Hf2InSb3 (P-4m2) by DFT (r2SCAN) => formation energy relative to the convex hull 81 meV atom⁻¹, cohesive energy 4.21 eV/atom, density of states at the Fermi level 0.36 per eV per atom, unrenormalised electronic heat capacity coefficient 5.16 mJ/(mol K²), ρ 9.83 g/cm3, spin-orbit-corrected formation energy per atom -0.422 eV/atom
LaZn5 (No. 65) by DFT (r2SCAN) => formation energy relative to the convex hull 248 meV atom⁻¹, cohesive energy 1.98 eV/atom, density of states at the Fermi level 0.38 per eV per atom, unrenormalised electronic heat capacity coefficient 5.40 mJ/(mol K²), ρ 6.78 g/cm3
YTi (No. 57) by DFT (r2SCAN) => formation energy relative to the convex hull 94 meV atom⁻¹, cohesive energy 4.31 eV/atom, density of states at the Fermi level 0.18 per eV per atom, unrenormalised electronic heat capacity coefficient 0.84 mJ/(mol K²), ρ 4.42 g/cm3
Ni2Pd5 (No. 15) by DFT (r2SCAN) => formation energy relative to the convex hull 49 meV atom⁻¹, cohesive energy 4.23 eV/atom, density of states at the Fermi level 0.85 per eV per atom, unrenormalised electronic heat capacity coefficient 14.07 mJ/(mol K²), ρ 10.98 g/cm3